[LAK] L12 Al₃Hf (Pm3̄m): cell volume (4 atoms) = 68.04 Å³
[DFT-r2SCAN] CNNaO (R3m): cell volume (hexagonal axes, 12 atoms) = 165.8 Å³, volume per atom = 13.82 Å³